## Ta2B/β-Ga2O3(010) interface
r2SCAN with HSE06 band edges results
remark: this method failed its lab check
electron Schottky barrier: 0.40 eV
hole Schottky barrier: 3.78 eV

## MgLaNO (space group P4/mmm)
vdW-DF3-opt1 results
minimum optical phonon frequency ω_min at the Γ point (imaginary modes negative): -235.3 cm^-1